calcium nickel scandium oxide CaNiScO4 (space group P2/c, monoclinic)
functional: r²SCAN+U
total spin moment: 0.00 μB per formula unit

V-Sn compound VSn3 (space group I4/mmm, tetragonal)
functional: DFT-PBEsol
remark: another spin order may be lower
total spin moment: 2.85 μB/formula unit

thallium titanium oxide Tl2Ti2O5 (space group C2/m, monoclinic)
functional: r²SCAN+U+rVV10
magnetic moment: 0.00 μB per formula unit

Fe-Mn-Pt-Ni compound Fe2MnPtNi4 (space group Pmm2, orthorhombic)
functional: optB88-vdW
remark: not the ground state
net magnetic moment: 11.39 μB per formula unit